DFT results

SrAg2Ta2O7 [Immm]
functional: DFT-r2SCAN
highest phonon frequency: 913 cm-1

CaMgIn4 [Immm]
functional: DFT-r2SCAN
interband ε2 (0.5 eV): 33
interband ε2 (0.75 eV): 32
interband ε2 (1 eV): 47
interband ε2 (1.25 eV): 41
interband ε2 (1.5 eV): 43
interband ε2 (2 eV): 33

SrAs [P-62m]
functional: HSE06 with spin–orbit coupling
undoped conductivity over relaxation time (300 K): 3.7e-05 ×10¹⁸ per Ω m s
undoped conductivity over relaxation time (600 K): 0.022 ×10¹⁸ per Ω m s
undoped conductivity over relaxation time (900 K): 0.25 ×10¹⁸ per Ω m s

SrCuO2(O2) [P-1]
functional: r2SCAN+U
density: 4.49 g/cm³
energy above competing phases: 61 meV/atom

Na3Li2Fe3Zr2Ti2O15 [P321]
functional: DFT-r2SCAN
gain of the lowest order found, collinear or not, over the try's own: 15.9 meV per magnetic atom
gain of a non-collinear order with the crystal held: 25.6 meV per magnetic atom
angle between the nearest spins that lie on no one line: 120 °
gain of a non-collinear order over the lowest collinear one: 15.7 meV per magnetic atom
gain of a non-coplanar order over the lowest flat or collinear one: 0.0 meV per magnetic atom
lead of the lowest order, collinear or not, over parallel spins: 363 meV per magnetic atom

LuNiBC [P4/nmm]
functional: DFT-r2SCAN
reflectance (450 nm): 50 %
reflectance (550 nm): 49 %
reflectance (633 nm): 50 %
reflectance (650 nm): 49 %

(11-20) Mg2MnFe3 surface [P6_3/mmc]
functional: DFT-r2SCAN
work function: 3.71 eV

2H-MoS2 [P63/mmc], Cl on S's site
functional: DFT-HSE06
net spin moment (charge +1): 0 μB
net spin moment (charge 0): 1 μB

Sr3IrO6 [R-3]
functional: DFT-r2SCAN
nearest neighbours (Ir–O): 1.94 Å
nearest neighbours (Sr–O): 2.45 Å

CaAlSiH [P3m1], p-type carriers
functional: r2SCAN with spin–orbit coupling
remark: The undoped crystal's own electrons and holes change the coefficient by 10 μV/K or more up to 10¹⁸ per cm³ at 600 K and up to 10¹⁹ at 900 K, and the second set's often at heavier doping and lower temperature too. Those values, of which some even have their sign reversed, hang on the gap, and on giving electrons and holes the same relaxation time. r2SCAN usually makes a gap too narrow. HSE06 gives these bands a gap of 0.89 eV
Seebeck coefficient at 600 K (doping 1e+18 per cm³): 463 μV/K
Seebeck coefficient at 600 K (doping 1e+19 per cm³): 294 μV/K
Seebeck coefficient at 600 K (doping 1e+20 per cm³): 134 μV/K
Seebeck coefficient at 600 K (doping 1e+21 per cm³): 70 μV/K

Al5C3N [P63/mmc]
functional: DFT-r2SCAN
highest phonon frequency: 893 cm-1
highest longitudinal phonon frequency at gamma: 893 cm-1
mean phonon frequency: 481 cm-1
Debye temperature of the mean phonon frequency: 922 K
widest phonon gap: 0 cm-1
zero point energy: 89.4 meV/atom

Ba4Bi3FeO12 [Im-3m]
functional: DFT-HSE06
sizes of the largest moments within atomic spheres (Fe): 3.99 μB